Zr9CoNi6Tl14 (Fm-3m)
functional: DFT-PBE
cell volume V: 2521 Å³
number of atoms in the cell: 120

PtAg2Zn3 (P4/mmm)
functional: hybrid DFT (HSE06)
cell volume V (Z = 1): 93.15 Å³
volume per atom: 15.52 Å³

orthorhombic CdZn2S2Te (Imm2)
functional: PET-MAD-S 1.6 (machine-learned potential)
cell volume V: 290.4 Å³
number of atoms in the cell: 12

trigonal KBa2Ta3O9 (P-3m1)
functional: WC
cell volume V: 199.4 Å³
number of formula units Z: 1

orthorhombic Na2HgCl4 (Cmmm)
functional: r2SCAN+rVV10
cell volume V: 341.6 Å³
number of atoms in the cell: 14

orthorhombic InAl3NAs3 (Pmm2)
functional: DFT (r2SCAN)
cell volume V: 159.7 Å³
number of formula units Z: 1
volume per atom: 19.96 Å³

tetragonal LaTc2Si2B (P4/mmm)
functional: DFT (r2SCAN)
cell volume V: 96.78 Å³
number of formula units Z: 1

orthorhombic ZrBi (Cmcm)
functional: DFT (LDA)
cell volume V: 574.3 Å³
number of formula units Z: 12

triclinic MgGa2S3Te (P1)
functional: PET-OMat-S (machine-learned potential)
cell volume V: 178.1 Å³
number of atoms in the cell: 7

monoclinic HgCN2 (C2/m)
functional: PET-OMat-S (machine-learned potential)
cell volume V: 118.3 Å³
number of formula units Z: 2

monoclinic RuAlO4 (P21/c)
functional: DFT (r2SCAN)
remark: doubtful
cell volume V: 118.1 Å³
number of atoms in the cell: 12

monoclinic CoOF (P21)
functional: r2SCAN+U
cell volume V: 184.7 Å³
number of atoms in the cell: 18

trigonal BaRuO3 (P321)
functional: DFT (r2SCAN)
cell volume V: 439.8 Å³
number of formula units Z: 6
volume per atom: 14.66 Å³

monoclinic La2NiPdZn (Cm)
functional: DFT (r2SCAN)
cell volume V (Z = 2): 216.8 Å³

monoclinic CrWO4 (C2/m)
functional: hybrid DFT (HSE06)
cell volume V: 249.4 Å³
number of formula units Z: 4

tetragonal B3As2Sb (I-4m2)
functional: MS2
cell volume V (Z = 2): 179.4 Å³
volume per atom: 14.95 Å³